Cl8 Cs1 Mn1 Sn2 [P1̄, no. 2] / r²SCAN+U+rVV10 / nearest-neighbour bond length d(Mn–Cl) 2.28 angstrom / nearest-neighbour bond length d(Sn–Cl) 2.56 angstrom / nearest-neighbour bond length d(Cs–Cl) 3.46 angstrom
Ca2 Ni2 Sn1 [C2/c, no. 15] / DFT-r2SCAN / Ni–Ni nearest-neighbor distance 2.42 angstrom / nearest-neighbour bond length d(Ni–Sn) 2.61 angstrom / nearest-neighbour bond length d(Ca–Ni) 2.99 angstrom
Al4 Au2 Y1 [Pnma, no. 62] / DFT-r2SCAN / nearest-neighbour bond length d(Au–Al) 2.58 angstrom / nearest-neighbour bond length d(Y–Al) 3.01 angstrom
Co1 Ga4 Ir2 La1 [R3̄m, no. 166] / DFT-r2SCAN / nearest-neighbour bond length d(Co–Ga) 2.48 angstrom / nearest-neighbour bond length d(Ir–Ga) 2.55 angstrom / nearest-neighbour bond length d(La–Ga) 3.12 angstrom
KCuCdS2 [P2/c] / r²SCAN+rVV10 / nearest-neighbour bond length d(Cu–S) 2.13 angstrom / nearest-neighbour bond length d(Cd–S) 2.61 angstrom / nearest-neighbour bond length d(K–S) 3.20 angstrom
Bi3 Na3 Sr2 Yb1 [Amm2, no. 38] / r²SCAN+rVV10 / nearest-neighbour bond length d(Na–Bi) 3.11 angstrom / nearest-neighbour bond length d(Yb–Bi) 3.32 angstrom / nearest-neighbour bond length d(Sr–Bi) 3.50 angstrom
Bi1 Cl6 Fr2 Rb1 [P2₁/c, no. 14] / r²SCAN+rVV10 / nearest-neighbour bond length d(Bi–Cl) 2.71 angstrom / nearest-neighbour bond length d(Rb–Cl) 3.13 angstrom / nearest-neighbour bond length d(Fr–Cl) 3.53 angstrom
Cu3 N3 Ti4 Y2 [C2/c, no. 15] / DFT-r2SCAN / nearest-neighbour bond length d(Ti–N) 2.06 angstrom / nearest-neighbour bond length d(Y–N) 2.41 angstrom / Cu–Cu nearest-neighbor distance 2.67 angstrom